DFT results

Compound	Space group	Method	Result
rock-salt CaSe	Fm-3m	rVV10	conventional cell volume (8 atoms) 211.3 Å³
Au2MgZn	P4/mmm, tetragonal	DFT-LDA	conventional cell volume 63.28 Å³; number of formula units Z 1; volume per atom 15.82 Å³